Calculated properties

When V3Mo5 in P4/mmm is calculated with r2SCAN, the wavenumber of the lowest-lying optical phonon at the Brillouin zone centre (negative if imaginary) is 67.65 1/cm.
When CuNiTi4 in P4/mmm, tetragonal is calculated with r2SCAN, the shortest Ti–Ni distance is 2.60 Å and the shortest Ti–Cu distance is 2.69 Å.
We ran Boltzmann equation in the hybrid HSE06 on VScO4 in Cmcm, orthorhombic (temperature: 300, grain: 20) and found that its average κL at room temperature (HSE06, BTE) is 10.28 W/m·K, its LTC in the most thermally resistive direction at room temperature from the phonon Boltzmann equation at the HSE06 level is 7.71 W/m·K, its κL anisotropy (max/min) at room temperature from the HSE06 phonon BTE is 1.66, its HSE06-BTE average phonon linewidth normalized by frequency at room temperature is 1.50 %, its wave-like tunneling fraction of κL at room temperature from the Boltzmann transport equation with HSE06 is 3.23 % and its isotropically averaged κph for 20 nm grains at room temperature at the HSE06 level is 4.52 W/m·K.
We ran HSE06+SOC on Al0.375Ga0.625N/In0.0625Al0.0625Ga0.875N, coherently strained to (0001)-oriented GaN (remark: this method failed a lab check: barrier for holes) and found that its valence band step from In0.0625Al0.0625Ga0.875N to Al0.375Ga0.625N is -0.280 eV.
When Pt3Sm2Ge5 in Ibam, orthorhombic is calculated with r2SCAN, the mass per unit volume is 11 g/cm3.
We ran r2SCAN on Zr2Sb in C2/m and found that its ρλ product along the least favorable axis is 42.3 ×10⁻¹⁶ Ω m².
We ran r2SCAN on Gd3TaO7 in P-1 and found that its incompressibility is 163 GPa.
When La2AgAuSn2 in P3m1 is calculated with r2SCAN, the real permittivity ε′ at 633 nm is -4.4 and the ε″(633 nm) is 24.
We ran r2SCAN on a two-dimensional crystal of Ta2NiF12 in P-1, triclinic (1 layer) (remark: doubtful: it includes the strain energy of another functional's geometry) and found that its formation enthalpy is -3.2 eV per atom.
When the (01-12) face of Pa4Y3CeC8 in R-3m, rhombohedral is calculated with RPBE, the energy of nitrogen adsorption with the revised Perdew–Burke–Ernzerhof (RPBE) functional is -1.27 eV.
We ran PBEsol on Cu3Ba2O5 in C2/m, monoclinic and found that its electronic DOS in a window of about ±0.4 eV centered on the Fermi energy is 0.347 states/eV per atom.
When Rh2Mg5La in Immm, orthorhombic is calculated with r2SCAN, the interband contribution to ε2 at 3 eV is 9.9 and the interband contribution to ε2 at 5 eV is 4.0.
When CeTl2KCl6 in P2_1/c, monoclinic is calculated with r2SCAN+U, the spontaneous magnetization is 0.035 T.
We ran r2SCAN with HSE06 band edges on NbIr on Ga2AsP(110) (remark: this method failed its lab check) and found that its Ec − EF at the interface is 0.88 eV and its EF − Ev at the interface is 0.93 eV.
When Ga2In5P5As2 in R3m, rhombohedral (+0.75% biaxial strain in the (0001) plane) is calculated with r2SCAN, the ΔE vs. the undeformed cell is 1.259 meV per atom and the average of the two in-plane principal stresses (tension taken as positive) is 1.066 GPa.
When MnZnGe2O6 in C2/c, monoclinic is calculated with r2SCAN+U, the n(Ge 4p) per atom summed over filled states is 1.0, the centroid of the occupied Ge 4p PDOS (E_VBM = 0) is -5.68 eV, the n(O 2p) per atom summed over filled states is 5.1 and the centroid of the occupied O 2p PDOS (E_VBM = 0) is -4.01 eV.